LaCuSn (P6₃/mmc) by r2SCAN -> bulk modulus 71 GPa
Cs₂WO₄ (Pnma) by r2SCAN -> mean Bader basin volume (Cs) 36.4 Å³, mean Bader basin volume (W) 11.8 Å³, mean Bader basin volume (O) 19.9 Å³
Mg₄Pt₃Au (P4/mmm) by r2SCAN -> interband ε2 (0.5 eV) 88, interband ε2 (0.75 eV) 54, interband ε2 (1 eV) 30, interband ε2 (1.25 eV) 20, interband ε2 (1.5 eV) 17, interband ε2 (2 eV) 16
U₂PtAl₃(10-10) surface (P6₃/mmc) by r2SCAN -> adsorption energy of whole N2 in r2SCAN -2.19 eV
MgSnP₂O₈ (C2/m), under biaxial strain of +1% in the (010) plane by HSE06 -> calculated smallest direct gap 4.967 eV
Ni₆(P₃O₁₀)(P₂O₇)₂ (P2₁/m) by r²SCAN+U -> energy of formation -2.1 eV per atom
Y₂AlSe (Cmcm) by r2SCAN -> resistivity times mean free path along worst axis 41.0 ×10⁻¹⁶ Ω m²
LiAlCl₄ (P2₁/c), hole transport by HSE06 + spin-orbit coupling (remark: The holes are so heavy that they may hop rather than move in bands, which the calculation assumes) -> Seebeck coefficient at 900 K (doping 1e+18 per cm³) 864 μV/K, Seebeck coefficient at 900 K (doping 1e+19 per cm³) 666 μV/K, Seebeck coefficient at 900 K (doping 1e+20 per cm³) 468 μV/K, Seebeck coefficient at 900 K (doping 1e+21 per cm³) 269 μV/K
Ba₃Zn₂In₄ (C2/m) by r2SCAN -> permittivity at 633 nm (ε1) -4.6, permittivity at 633 nm (ε2) 21
Na₂CrBr₄ (C2/m) by HSE06 -> sizes of the largest moments within atomic spheres (Cr) 3.59 μB
Co₃Ga₂Ge (Cmmm) by r2SCAN -> energy of formation -0.1 eV per atom
ordered Sc₂In₀.₅Al₀.₅ (Amm2) by MS-PBEl -> density of states within about 0.4 eV of the Fermi level 1.101 states/eV per atom
TiRhIr (P63/mmc) by r2SCAN -> states at the Fermi level 0.49 per eV per atom
HfTa₃Ni₂ (Fmm2) by r2SCAN (remark: metallic, and in good metals electrons carry most of the heat) -> bulk over shear modulus 3.47, longitudinal sound speed 4.42 km/s, transverse sound speed 2.02 km/s, mean sound speed 2.27 km/s, Debye temperature 269 K, minimum lattice thermal conductivity 0.74 W/(m K)
Mo₃Se₂S₄ (P-6m2) by r²SCAN+rVV10 -> distance to the next valence band 0.10 eV
RuO₄ (I-42m), pressure: 1.5 GPa by PET-MAD-S 1.6+D3(BJ) (machine-learned potential) -> lowest optical phonon at the zone centre (negative if imaginary) 106.8 cm⁻¹
CaP₆N₁₂H₄ (Cmce) by r2SCAN -> mean phonon frequency (Ca) 189 cm-1, mean phonon frequency (P) 589 cm-1, mean phonon frequency (N) 665 cm-1, mean phonon frequency (H) 1652 cm-1
C₉H₁₁ClN₂O (P-1), pressure: 1.5 GPa by r²SCAN+D3(BJ) -> calculated band gap 2.8 eV
Lu₂MoO₆ (C2/c), hole transport by HSE06 + spin-orbit coupling -> Seebeck coefficient at 300 K (doping 1e+18 per cm³) 656 μV/K, Seebeck coefficient at 300 K (doping 1e+19 per cm³) 457 μV/K, Seebeck coefficient at 300 K (doping 1e+20 per cm³) 256 μV/K, Seebeck coefficient at 300 K (doping 1e+21 per cm³) 38 μV/K
V₂Cu₃Sb₄ (P6₃/mmc) by r2SCAN -> mean on site force constant (V) 201 N/m, mean on site force constant (Cu) 47 N/m, mean on site force constant (Sb) 129 N/m
YAsO (Imm2) by r2SCAN -> elastic constant (C44) 16.0 GPa, elastic constant (C55) 91.4 GPa, elastic constant (C66) 12.9 GPa
alpha-PbO2-type GeO₂, germanium vacancy, growth conditions giving the lowest defect formation energy by r²SCAN with HSE06 band edges (remark: further charges may be stable) -> formation energy with Fermi level in mid gap 8.42 eV
Fe₃CoN (P4/mmm) by r2SCAN -> largest atomic moment 3.15 μB, magnetisation 2.12 T, size of the spin polarisation at Fermi level 67 %, lead of parallel spins over the best other order 96 meV per magnetic atom
Na₄Ac₃PuS₈ (R-3m) by r²SCAN+rVV10 -> electron density of states mass 9.4 m_e, effective density of conduction states at 300 K 7.3e+20 per cm³, distance to the next conduction band of its spin 0.00 eV, distance to the conduction bottom of the other spin 0.70 eV, hole density of states mass 13 m_e, effective density of valence states at 300 K 1.1e+21 per cm³
RbCrP₂SeS₆ (C2) by r²SCAN+rVV10 -> mean electron mass 4.90 electron masses
TlWBr₆ (C2/c) by r²SCAN+U+rVV10 -> nearest neighbours (W–Br) 2.46 Å, nearest neighbours (Tl–Br) 3.32 Å
La₆AgSb₅(010) surface (Cmcm) by r2SCAN -> surface energy 0.5 J/m²
NiInGe (F-43m) by r2SCAN -> states at the Fermi level per eV per atom of its element (Ni 3d) 0.31, states at the Fermi level per eV per atom of its element (In 5s) 0.046, states at the Fermi level per eV per atom of its element (In 5p) 0.19, states at the Fermi level per eV per atom of its element (Ge 4s) 0.066, states at the Fermi level per eV per atom of its element (Ge 4p) 0.36
ordered Hg₀.₅Cd₀.₅Te₀.₅S₀.₅ (R3m) by HSE06+D3 -> energy of formation -0.4 eV per atom
BaCuInS₃ (Cmcm) by r²SCAN shifted to the HSE06 gap -> refractive index at long wavelengths 2.60, electronic permittivity 6.75, refractive index at 589 nm 2.78, birefringence at long wavelengths 0.069, birefringence at 589 nm 0.268, onset of direct absorption at 1 per μm 1.58 eV
ilmenite-type TlSbO₃ by r²SCAN+rVV10 and r²SCAN -> strongest Raman line 61 cm-1, strongest Raman line percent of area 42, strongest Raman line efficiency 760 ×10⁻⁹ per cm per sr, total Raman efficiency 1800 ×10⁻⁹ per cm per sr, mean electronic permittivity 4.24
CeHTe (P6₃/mmc) by r2SCAN -> cohesive energy 4.23 eV/atom, density 6.69 g/cm³, formation energy with spin-orbit coupling -1.368 eV/atom